Calculated properties

compound; symmetry; functional; Fermi-level DOS projected onto H s states [per eV per atom of any kind]
LaNiSiH; P4/nmm; DFT-r2SCAN; 0.006